DFT results

TbInAs (space group P-6m2) by MACE-MPA-0 (machine-learned potential) -> unit-cell volume (Z = 1) 72.68 Å³
Ni2CuTe6 (space group #12) by r2SCAN+D3(BJ) -> conventional cell volume (Z = 2) 406.3 Å³, volume per atom 22.57 Å³
orthorhombic copper germanide by DFT (r2SCAN) -> unit cell volume (Z = 2) 98.96 Å³, volume per atom 12.37 Å³
CuInSe2 (copper indium diselenide) (space group #121) by DFT (r2SCAN) -> volume of the conventional unit cell 425.9 Å³, number of formula units Z 4
CaHfO3 (calcium hafnate) (space group #63) by DFT (r2SCAN) -> cell volume V 248.6 Å³, number of formula units Z 4
Cr2NbWN4 (space group P3m1) by PET-OMat-S (machine-learned potential) -> unit cell volume (Z = 1) 92.44 Å³
Tl3Mn2UTe6 (space group #12) by r2SCAN+rVV10 -> unit-cell volume (Z = 2) 747.4 Å³, volume per atom 31.14 Å³
CsRb3Pt2Cl12 (space group P-4m2) by MACE-MPA-0 (machine-learned potential) -> conventional cell volume 572.1 Å³, number of formula units Z 1
TaNi3Al2 (space group #123) by DFT-PBEsol -> unit cell volume 74.43 Å³, number of formula units Z 1
Ca4Nb2O9 (space group #176) by DFT-PBEsol -> volume of the conventional unit cell 410.1 Å³, number of atoms in the cell 30
YMnIn (space group #156) by DFT (r2SCAN) -> unit-cell volume 272.9 Å³, number of atoms in the cell 12
1T-tantalum disulfide (space group #164) by r2SCAN+rVV10 -> unit-cell volume 58.56 Å³, number of formula units Z 1
CaTiPb2O6 (space group #99) by MACE-MPA-0 (machine-learned potential) -> unit cell volume (Z = 1) 151.0 Å³
Ca4LaO(BO3)3 (lanthanum calcium oxyborate) (space group #8) by r2SCANh -> conventional cell volume 463.3 Å³, number of atoms in the cell 36
Ca2AsF (space group Pmmn) by r2SCAN+D4 -> unit cell volume (8 atoms) 176.8 Å³
IrCoAl2 (space group #123) by DFT-PBEsol -> unit cell volume 49.44 Å³, number of atoms in the cell 4